First-principles data

Crystal & Symmetry & Theory & Remark & Magnetic moment [μB per formula unit] \\
\hline
CrFrTe2 & R-3m, No. 166 & HSE06 & another spin order may be lower & 3.0 \\
Ca47MnSn16O16 & I4/mmm & r2SCAN & the magnetic order is undecided & 5.00 \\
cubic AlLiK2F6 & - & r2SCAN & - & 0.00 \\
AlNiAg2F7 weberite & - & r2SCAN & - & 0.00 \\
Y4Bi2Sb & I-42d & r2SCAN+rVV10 & - & 2.83 \\
Zr2Fe15Al2 & R-3m & r2SCAN & - & 35.20 \\
EuSi6 & Cmcm & r2SCAN & - & 7.13 \\
Al8Fe9Y2 & R-3m, No. 166 & r2SCAN & - & 17.97 \\
Nb2CAs MAX phase & P63/mmc & r2SCAN & - & 0.00 \\
Li7AsF4 & P4/mmm, No. 123 & r2SCAN & - & 0.00 \\
MoNaCs2F6 & Fm-3m, No. 225 & r2SCAN & - & 0.00 \\
HfNi4Ga3 & Im-3m & r2SCAN & - & 0.00 \\
DyLaRu6BC3 & P-6m2 & r2SCAN+D3(BJ)-ATM & doubtful: the cell isn't fully relaxed; another spin order may be lower & 5.49 \\
Np3LaNa4Se8 & R-3m, No. 166 & r2SCAN+rVV10 & - & 12.0 \\
Ca2BC2N2(CN) & Cm & r2SCAN & - & 0.00 \\
RhNi3Mn2Sc2 & Fmmm, No. 69 & r2SCAN & another spin order may be lower & 9.11 \\